Computed values

| compound | symmetry | lab value | theory | remark | ΔHf [eV per atom] |
|---|---|---|---|---|---|
| K3EuP2S8 | #4 | - | r2SCAN+rVV10 | - | -1.2 |
| Mo2Ga2C (molybdenum gallium carbide) | #194 | - | DFT-r2SCAN | - | -0.2 |
| EuSbO4 | P21/c | - | r2SCAN+rVV10 | - | -2.4 |
| Mg2Zn4Se5Te | #8 | - | DFT-HSE06 | - | -1.0 |
| BaMgF4 (barium magnesium fluoride) | #36 | - | r2SCAN+rVV10 | - | -4.1 |
| RhNbO4 | P2/c | - | DFT-r2SCAN | - | -2.0 |
| C12H16Cl2CuN4O8 | P-1 | - | r2SCAN+D3(BJ) | - | -0.2 |
| SrPdAlSi2 (strontium palladium aluminum silicide) | #119 | - | DFT-r2SCAN | - | -0.6 |
| NbO(PO4) | #85 | - | r2SCAN+rVV10 | - | -2.7 |
| B6P3AsSb2 | #156 | - | DFT-HSE06 | doubtful: it includes the strain energy of another functional's geometry | 0.0 |
| TaB2 (tantalum boride) | #166 | TaB2 (P6/mmm): formation enthalpy -50 kcal/mol (298 K) | OFR2 | doubtful: it includes the strain energy of another functional's geometry | -0.7 |
| NaZnCdAlSe3S | #1 | - | DFT (LDA) | - | -0.8 |
| NiAu3Sn6 intermetallic | #14 | - | DFT-r2SCAN | - | -0.1 |
| LaAg2O4 (lanthanum silver oxide) | #88 | - | DFT-r2SCAN | - | -1.5 |
| NiIr2Sn6 intermetallic | #71 | - | DFT-r2SCAN | - | -0.2 |
| CaGaTaO5 | C2/c | - | MACE-MPA-0 (machine-learned potential) | - | -2.9 |
| BiSbOS2 | #129 | - | DFT (LDA) | - | -0.8 |
| BaV8O16 (barium vanadium oxide) | #2 | - | r2SCAN+U | - | -2.6 |
| RbLa2Ag3Te8 (rubidium lanthanum silver telluride) | #8 | - | r2SCAN+rVV10 | - | -0.8 |
| WFe2CoP2 (tungsten iron cobalt phosphide) | #31 | - | revTPSS | - | -0.5 |
| PbGe2Te3 | Cm | - | DFT (LDA) | doubtful: it includes the strain energy of another functional's geometry | -0.2 |
| Na3Ba3P2Sb | #189 | - | PET-OMat-S (machine-learned potential) | - | -0.8 |
| LaIr2B2C | #139 | - | DFT-PBEsol | - | -0.6 |
| Sr5Fe4WO15 | C2/m | - | r2SCAN+U | - | -2.5 |